- tetragonal RbCaICl2 (P4/mmm, tetragonal): r2SCAN+rVV10 zz component of the Cl electric-field-gradient tensor in its principal axis system 3.33 ×10²¹ V/m², quadrupole asymmetry parameter for chlorine 0.54, absolute value of the nuclear quadrupole coupling constant of chlorine 6.58 MHz, highest nuclear quadrupole resonance frequency of chlorine 3.45 MHz
- hexagonal TaCoRu (P63/mmc, hexagonal): r2SCAN zz component of the Ta electric-field-gradient tensor in its principal axis system 10.4 ×10²¹ V/m², quadrupole asymmetry parameter for tantalum 0.00, absolute value of the nuclear quadrupole coupling constant of tantalum 800 MHz, highest nuclear quadrupole resonance frequency of tantalum 171 MHz, zz component of the Co electric-field-gradient tensor in its principal axis system 7.72 ×10²¹ V/m², quadrupole asymmetry parameter for cobalt 0.00
- rhombohedral BaPt2Cu (R3m, rhombohedral): r2SCAN zz component of the Ba electric-field-gradient tensor in its principal axis system -15.1 ×10²¹ V/m², quadrupole asymmetry parameter for barium 0.00, absolute value of the nuclear quadrupole coupling constant of barium 86.1 MHz, highest nuclear quadrupole resonance frequency of barium 43.0 MHz, zz component of the Cu electric-field-gradient tensor in its principal axis system 7.19 ×10²¹ V/m², quadrupole asymmetry parameter for copper 0.00
- orthorhombic ScMgAg (Pnma, orthorhombic): r2SCAN zz component of the Sc electric-field-gradient tensor in its principal axis system 1.81 ×10²¹ V/m², quadrupole asymmetry parameter for scandium 0.71, absolute value of the nuclear quadrupole coupling constant of scandium 9.65 MHz, highest nuclear quadrupole resonance frequency of scandium 1.96 MHz, zz component of the Mg electric-field-gradient tensor in its principal axis system 1.02 ×10²¹ V/m², quadrupole asymmetry parameter for magnesium 0.47
- orthorhombic Ti2Zn5Ge (Pbam, orthorhombic): r2SCAN zz component of the Ti electric-field-gradient tensor in its principal axis system 0.61 ×10²¹ V/m², quadrupole asymmetry parameter for titanium 0.15, absolute value of the nuclear quadrupole coupling constant of titanium 3.62 MHz, highest nuclear quadrupole resonance frequency of titanium 0.774 MHz, zz component of the Ge electric-field-gradient tensor in its principal axis system 16.0 ×10²¹ V/m², quadrupole asymmetry parameter for germanium 0.14
- K2AgCdBr5 (Cmc21): r2SCAN+rVV10 zz component of the Ag electric-field-gradient tensor in its principal axis system 4.32 ×10²¹ V/m², quadrupole asymmetry parameter for silver 0.65, zz component of the Cd electric-field-gradient tensor in its principal axis system -2.13 ×10²¹ V/m², quadrupole asymmetry parameter for cadmium 0.87
- monoclinic CsCaTaS4 (P21/m, monoclinic): r2SCAN+rVV10 zz component of the Cs electric-field-gradient tensor in its principal axis system -5.08 ×10²¹ V/m², quadrupole asymmetry parameter for cesium 0.83, absolute value of the nuclear quadrupole coupling constant of cesium 0.421 MHz, highest nuclear quadrupole resonance frequency of cesium 0.084 MHz, zz component of the Ca electric-field-gradient tensor in its principal axis system 1.95 ×10²¹ V/m², quadrupole asymmetry parameter for calcium 0.53
- monoclinic YAsP4 (P21/m, monoclinic): r2SCAN zz component of the Y electric-field-gradient tensor in its principal axis system 5.51 ×10²¹ V/m², quadrupole asymmetry parameter for yttrium 0.01, zz component of the As electric-field-gradient tensor in its principal axis system -28.3 ×10²¹ V/m², quadrupole asymmetry parameter for arsenic 0.32, absolute value of the nuclear quadrupole coupling constant of arsenic 213 MHz, highest nuclear quadrupole resonance frequency of arsenic 108 MHz
- trigonal Sr3Rh2Pd2As4 (P-3m1, trigonal): r2SCAN zz component of the Rh electric-field-gradient tensor in its principal axis system 1.44 ×10²¹ V/m², quadrupole asymmetry parameter for rhodium 0.00
- monoclinic C13H14Cl2N2Zn (P21/m, monoclinic): r2SCAN+rVV10 zz component of the N electric-field-gradient tensor in its principal axis system -5.78 ×10²¹ V/m², quadrupole asymmetry parameter for nitrogen 0.04, absolute value of the nuclear quadrupole coupling constant of nitrogen 2.86 MHz, highest nuclear quadrupole resonance frequency of nitrogen 2.17 MHz, zz component of the Zn electric-field-gradient tensor in its principal axis system 3.55 ×10²¹ V/m², quadrupole asymmetry parameter for zinc 0.27
- tetragonal Y2HfIr4Ge3 (P-4m2, tetragonal): r2SCAN zz component of the Y electric-field-gradient tensor in its principal axis system 2.49 ×10²¹ V/m², quadrupole asymmetry parameter for yttrium 0.11, quadrupole asymmetry parameter for hafnium 0.00
- monoclinic Sc2Ti4Ge3C3 (C2/c, monoclinic): r2SCAN zz component of the Sc electric-field-gradient tensor in its principal axis system -0.48 ×10²¹ V/m², quadrupole asymmetry parameter for scandium 0.38, absolute value of the nuclear quadrupole coupling constant of scandium 2.55 MHz, highest nuclear quadrupole resonance frequency of scandium 0.538 MHz